## calcium cobalt copper germanide CaCoCuGe₂ (I4̄m2)
DFT (r2SCAN) results
dNN(Co–Ge): 2.40 Å
dNN(Cu–Ge): 2.40 Å
dNN(Ca–Ge): 3.15 Å

## AlTeS2 (R-3m)
DFT (r2SCAN) results
mean Al Bader volume: 4.7 Å3
mean Te Bader volume: 30.4 Å3
mean S Bader volume: 25.6 Å3